Calculated properties

Q: What does r2SCAN meta-GGA give for B2 ScIr (Pm-3m)?
A: The volume of the unit cell is 33.12 Å³ and the number of atoms in the cell is 2.